First-principles data

Formula & Space group & Method & rms Fermi velocity [10⁵ m/s] & a-axis plasma energy ħω_p [eV] & ω_p (E ∥ b) [eV] & ω_p,c [eV] \\
\hline
HfMo & Pm-3m & r2SCAN & 5.13 & 8.43 & 8.43 & 8.43 \\